When C18H6Mg3O12 (R-3) is calculated with r2SCAN+rVV10, the H-site Vzz is 2.75 ×10²¹ V/m², the asymmetry parameter of the electric field gradient at H is 0.02, the magnitude of CQ(H) is 0.190 MHz and the H NQR frequency ν_NQR (highest line) is 0.144 MHz.